Simulation summary

BiLi2Rb (Fm-3m, No. 225) by r²SCAN => total magnetic moment 0.00 μB per formula unit